## RbKOsO2F4 in Cm, #8
DD-RSH-CAM results
calculated band gap: 6.40 eV

## SrPt3In2 in P6/mmm, #191
r²SCAN results
field gradient Vzz (Sr): 1.12 ×10²¹ V/m²
field gradient's asymmetry (Sr): 0.00
quadrupole coupling size (Sr): 8.28 MHz
highest NQR line (Sr): 1.38 MHz
field gradient Vzz (In): -13.8 ×10²¹ V/m²
field gradient's asymmetry (In): 0.00

## GeVO4 in Cmcm, #63
HSE06 results
remark: the magnetic order is undecided
net magnetic moment: 0.00 μB/atom

## VCrGa in I4mm, #107
r²SCAN results
hole mass (in the ab plane): 2.0 m_e
hole mass (along c): 1.8 m_e

## antiperovskite Sr3SnO, -1% biaxial strain in the (001) plane
TPSS results
energy relative to the unstrained cell: 1.704 meV/atom
mean in-plane stress, positive in tension: -1.018 GPa

## Cd2HgSTe2 in Cm
r²SCAN results
lowest optical phonon at the zone centre (negative if imaginary): 25.73 cm⁻¹
mean lattice thermal conductivity at 300 K: 1.323 W/(m K)
mean lattice thermal conductivity at 300 K with a single isotope of each element: 1.329 W/(m K)

## WMoTe4 in Cmm2, #35, electron carriers
r2SCAN + spin-orbit coupling results
remark: The undoped crystal's own electrons and holes change the coefficient by 10 μV/K or more up to 10¹⁹ per cm³ at 900 K, and the second set's often at heavier doping and lower temperature too. Those values hang on the gap, and on giving electrons and holes the same relaxation time. r2SCAN usually makes a gap too narrow. HSE06 gives these bands a gap of 1.07 eV
Seebeck coefficient at 600 K (doping 1e+18 per cm³): -692 μV/K
Seebeck coefficient at 600 K (doping 1e+19 per cm³): -496 μV/K
Seebeck coefficient at 600 K (doping 1e+20 per cm³): -303 μV/K
Seebeck coefficient at 600 K (doping 1e+21 per cm³): -130 μV/K

## Ca3Ni2Si4 in C2/m, #12
r²SCAN results
interband ε2 (0.5 eV): 33
interband ε2 (0.75 eV): 27
interband ε2 (1 eV): 15
interband ε2 (1.25 eV): 17
interband ε2 (1.5 eV): 12
interband ε2 (2 eV): 11

## NbW2S3Te3 in Cm, #8
rVV10 results
density of states within about 0.2 eV of the Fermi level: 0.422 states/eV per atom

## Na2PmYS4 in P2/m, #10
r2SCAN shifted to the HSE06 gap results
refractive index at 589 nm (perpendicular to the ab plane): 2.24
refractive index at 589 nm (along b): 2.38
refractive index at 589 nm (along a): 2.38

## HfV4 in C2/m, #12, on the lattice of HfNb4
HSE06 results
lowest optical phonon at the zone centre (negative if imaginary): -101.7 cm⁻¹

## AuScO2 in R-3m, #166
r²SCAN results
volume: 13.8 Å³/atom

## RhIrAl2 in P4/mmm
r²SCAN results
calculated band gap: 0.00 eV

## Sc2MgNbC in P4/mmm, #123
r²SCAN results
quadrupole coupling size (Mg): 0.433 MHz
highest NQR line (Mg): 0.130 MHz
field gradient Vzz (Nb): -28.7 ×10²¹ V/m²
field gradient's asymmetry (Nb): 0.00
quadrupole coupling size (Nb): 222 MHz
highest NQR line (Nb): 37.0 MHz

## Ni2AuSn2 in P3m1
rSCAN results
remark: doubtful: it includes the strain energy of another functional's geometry
formation energy: -0.18 eV/atom

## Mo2AlC in R3m
GGA-PBEsol results
formation energy: -0.21 eV/atom

## Fe2CrGe in F-43m, #216
r²SCAN results
plasma frequency: 2.39 eV
rms Fermi velocity: 3.03 ×10⁵ m/s
resistivity times mean free path: 29.3 ×10⁻¹⁶ Ω m²
spin polarisation of current: 98 %

## AuP in Imma, electrons
r2SCAN + spin-orbit coupling results
remark: The undoped crystal's own electrons and holes change the coefficient by 10 μV/K or more up to 10¹⁸ per cm³ at 900 K, and the second set's often at heavier doping and lower temperature too. Those values hang on the gap, and on giving electrons and holes the same relaxation time. r2SCAN usually makes a gap too narrow. HSE06 gives these bands a gap of 1.19 eV
Seebeck coefficient at 900 K (doping 1e+18 per cm³): -328 μV/K
Seebeck coefficient at 900 K (doping 1e+19 per cm³): -331 μV/K
Seebeck coefficient at 900 K (doping 1e+20 per cm³): -168 μV/K

## Nb3Si2 in P4/mbm, #127, (100) facet, top layer a half-occupied layer of Nb, then Si
r²SCAN results
work function: 3.85 eV

## B17Fe72Zr11 metallic glass
r²SCAN results
remark: a learned potential made the glass; this method failed its lab check
vibrational thermal conductivity at 300 K: 0.81 W/(m K)

## FeVMoO7 in P-1, #2
r2SCAN+U+rVV10, with HSE06's ε∞ results
static dielectric constant: 11.9

## KTlCdF6 in P312, #149
r²SCAN results
distance to the next valence band: 0.00 eV

## BaPdNpO6 in P-31c
r²SCAN results
electron mass (in the ab plane): 4.0 m_e
electron mass (along c): 15 m_e

## Sr2MgZn3Sn4 in P-4m2
r²SCAN results
quadrupole coupling size (Mg): 4.15 MHz
highest NQR line (Mg): 1.24 MHz

## BiHfZrO6 in Cmm2, #35
r²SCAN results
bulk over shear modulus: 2.31
longitudinal sound speed: 6.13 km/s
transverse sound speed: 3.21 km/s
mean sound speed: 3.59 km/s
Debye temperature: 449 K
minimum lattice thermal conductivity: 1.2 W/(m K)

## lithium scandium pyrophosphate in P2_1, #4
r²SCAN results
largest shear thickness coupling k2: 0.5 %
largest clamped film e31f: 0.21 C/m²
largest harvesting figure: 0.76 GPa

## sinoite (disilicon dinitride oxide), P_Si–P_Si complex
r²SCAN results
remark: some electrons of P_Si–P_Si(-4) may be the host's own; P_Si–P_Si(-4) may not be converged; some electrons of P_Si(-3) may be the host's own
binding energy (positive if they attract) (P_Si(-3) + P_Si(-1) → P_Si–P_Si(-4)): -0.35 eV

## Cu2HgGeSeS3 in Cm, #8, Mg_Cu defect
r2SCAN with HSE06 band edges results
remark: further charges may be stable
transition level above valence band (+1/0): 0.94 eV
transition level below conduction band (+1/0): 0.01 eV

## Ti2NbGa in Cmcm, #63
r²SCAN results
elastic constant (C44): 55.3 GPa
elastic constant (C55): 71.8 GPa
elastic constant (C66): 56.3 GPa

## Sr2AgNpS5 in Cmc2_1, #36
r²SCAN results
sizes of spin moments (with spin-orbit coupling, Np): 2.24 μB

## LaFe2C2 in I4/mmm, #139
GGA-PBEsol results
formation energy: -0.33 eV/atom

## HfOS in P213
HSE06 results
calculated band gap: 3.99 eV